Task: estimate the HSEsol result for cubic NiAlGe (space group F-43m, cubic) (ε_[110] = +2.4%, uniaxial).
Answer: frequency of the lowest Γ-point optical mode (negative values denote imaginary frequencies) 204.2 cm^-1

Task: estimate the r²SCAN+U+rVV10 result for K3Na3CrBr8 (space group C2/m).
Answer: 300 K effective density of valence-band states N_V 2e+20 cm^-3, spacing between the uppermost valence band and the next one of like spin 0.99 eV and energy distance to the opposite-spin VBM 1.77 eV

Task: estimate the DFT-LDA result for tetragonal Y16AlSi11 (space group P-4, tetragonal).
Answer: atomic volume 22.9 Å³/atom

Task: estimate the r2SCAN meta-GGA result for monoclinic Ag2Au8In (space group C2/m, monoclinic).
Answer: In 5p orbital occupancy per atom 2.3 and centroid of the occupied In 5p PDOS (E_F = 0) -4.05 eV

Task: estimate the r²SCAN+rVV10 result for tetragonal Ga2SiTe (space group I-42d, tetragonal).
Answer: mass density 4.81 g cm⁻³, formation energy ΔE_cp relative to the most competing phases 28 meV atom⁻¹ and energy of cohesion 3.53 eV per atom

Task: estimate the r2SCAN meta-GGA result for tetragonal CaCo2Ge2 (space group I4/mmm, tetragonal) (remark: the magnetic order is undecided).
Answer: largest local moment 0.55 μ_B, spontaneous magnetization 0.00 T, abs(P(E_F)) 0.00 % and min(E_non-FM) − E_FM -1 meV per magnetic atom

Task: estimate the r²SCAN shifted to the HSE06 gap result for Pu3O8 (space group Cmcm).
Answer: theoretical absorption onset energy minus bandgap 0.10 eV, direct absorption onset at α = 10 μm⁻¹ 1.70 eV, coefficient of direct absorption for 589 nm light 31 per μm and ideal solar cell efficiency for a 0.5 μm thick absorber with direct absorption only 29.1 %

Q: What does r2SCAN meta-GGA give for Sr3Ni2Ge3 (space group Cmcm)?
A: The unscreened Drude plasma frequency ħω_p is 3.23 eV, the minimum unscreened plasma energy over polarizations is 1.73 eV, the lowest plasmon energy ħω_pl is 12.68 eV, the LSPR quality factor −ε′/ε″ (λ = 633 nm) is 0.15, the solar absorptance of an opaque sample is 50 % and the luminous transmittance of a 10 nm thick film is 45 %.

Task: estimate the r²SCAN+rVV10 result for monoclinic Pd3IrTe8 (space group C2/m, monoclinic).
Answer: average QTAIM atomic volume of Pd 18.4 Å3, average QTAIM atomic volume of Ir 20.1 Å3 and average QTAIM atomic volume of Te 27.4 Å3

Task: estimate the rev-vdW-DF2 result for trigonal zinc thiogallate (space group P-3m1, trigonal).
Answer: m_h* (harmonic average over directions) 0.516 m0

Q: What does r²SCAN+rVV10 give for orthorhombic tin monosulfide (100) with a bcc niobium(110) overlayer (remark: this method failed a lab check: work of separation)?
A: The work per unit area to separate the interface into two free surfaces is 2.68 J/m^2.

Task: estimate the r2SCAN meta-GGA result for rhombohedral Rb2PaW3O12 (space group R-3m, rhombohedral).
Answer: maximum ρλ over the transport axes 45.1 ×10⁻¹⁶ Ω m²

Q: What does r²SCAN+rVV10 give for monoclinic Rb2CeSc2Se6 (space group C2/m, monoclinic)?
A: The electron effective mass m_n* (density of states) is 34 m0, the effective density of states for electrons at T = 300 K is 5e+21 cm^-3, the energy separation to the next conduction band is 0.16 eV, the m_h* is 1.2 m0, the valence band DOS mass is 2.3 m0 and the 300 K effective density of valence-band states N_V is 8.9e+19 cm^-3.

Q: What does HSE06 hybrid DFT give for orthorhombic LiInTeSe (space group I212121, orthorhombic)?
A: The theoretical VBM–CBM gap is 2.40 eV.

Q: What does r2SCAN meta-GGA give for tetragonal LaAuGa2Al4 (space group P4/mmm, tetragonal)?
A: The density of states at the Fermi energy including spin-orbit interaction is 0.22 per eV per atom.

Q: What does r2SCAN meta-GGA give for monoclinic Ba2Ru2As2N (space group C2/m, monoclinic)?
A: The volume-specific absorption cross-section σ_abs/V of a small sphere in H₂O (400–700 nm) is 16 μm²/μm³ and the volume-specific absorption cross-section σ_abs/V of a small sphere in H₂O (700–1350 nm) is 6.9 μm²/μm³.